DFT results

According to GGA-PBEsol, Cr2HfVN4 [R3m] (remark: doubtful) has a cell volume (hexagonal axes) of 221.3 Å³ and a number of atoms in the cell of 24.

At the GGA-PBEsol level, BaCaNi [P21/m] shows a cell volume (Z = 2) of 197.8 Å³ and a volume per atom of 32.96 Å³.

At the HSE12 level, NiCu6 [C2/m] shows a cell volume of 164.0 Å³ and a number of formula units Z of 2.

According to MACE-MPA-0 (machine-learned potential), m-Ni4B3 has a cell volume (28 atoms) of 236.0 Å³.

According to r²SCAN, Sc3IrZn2 [Cmmm] has a cell volume of 212.9 Å³ and a number of atoms in the cell of 12.

According to r²SCAN+rVV10, CsAcS2 [R-3m] has a cell volume (hexagonal axes) of 415.2 Å³ and a number of formula units Z of 3.

According to r²SCAN, Cs2ZnGeTe4 [I-42m] has a cell volume (Z = 2) of 606.5 Å³ and a volume per atom of 37.90 Å³.

According to GGA-PBE, CuPtF6 [P-1] has a cell volume of 105.7 Å³, a number of atoms in the cell of 8 and a volume per atom of 13.21 Å³.

At the r²SCAN level, Rh6Ni5Pt3 [Amm2] (remark: doubtful) shows a cell volume of 368.3 Å³, a number of atoms in the cell of 28 and a volume per atom of 13.15 Å³.

According to GGA-PBE, In6AlGaTe8 [Amm2] has a cell volume of 1055 Å³, a number of formula units Z of 2 and a volume per atom of 32.96 Å³.

According to GGA-PBEsol, In4AlAs4Sb [Cm] has a cell volume (20 atoms) of 569.9 Å³ and a volume per atom of 28.49 Å³.

According to r²SCAN, La2NbO4 [P4/mmm] has a cell volume of 219.9 Å³, a number of formula units Z of 2 and a volume per atom of 15.71 Å³.

According to r²SCAN, SrAuSn [Pnma] has a cell volume (Z = 12) of 953.6 Å³.

According to PET-OMat-S (machine-learned potential), Li6NAs [P-6m2] has a cell volume (8 atoms) of 100.4 Å³ and a volume per atom of 12.54 Å³.

At the GGA-PBE level, rock-salt GeSe [Fm-3m] shows a cell volume (8 atoms) of 181.8 Å³.

At the r²SCAN level, Zr2NiGa3 [R-3m] shows a cell volume (hexagonal axes) of 290.5 Å³ and a number of formula units Z of 3.